Simulation summary

antiperovskite Y3TlC [Pm-3m], (310) surface | r2SCAN | surface energy γ 1.49 J/m2
monoclinic iron chromium sulfide (FeCr2S4) [C2/m], (40-1) facet, S-terminated, with Cr beneath | r2SCAN | surface energy γ 0.71 J/m2
Ba4Sr4Ca5 [I4/m], (101) surface, 16.5 Å film | PBEsol | surface energy γ 0.48 J/m2
HgZn3Te4 [Cm], (010) surface, 10.9 Å film | BEEF-vdW (remark: doubtful: it includes the strain energy of another functional's geometry) | surface energy γ 0.23 J/m2